First-principles data

Ba3Zn2NiO6 (space group C2) | hybrid DFT (HSE06) (remark: another spin order may be lower) | net magnetic moment: 2.00 μB per formula unit